First-principles data

With HSE06 hybrid DFT, we obtain for Ga$_{4}$InAlCu$_{2}$La$_{2}$ (Pmm2, no. 25) a cell volume V of 200.7 Å³ and a number of atoms in the cell of 10.
Calculations on TlRh$_{2}$As$_{2}$ (P4/nmm, no. 129) with r2SCAN meta-GGA yield a unit cell volume of 190.8 Å³ and a number of atoms in the cell of 10.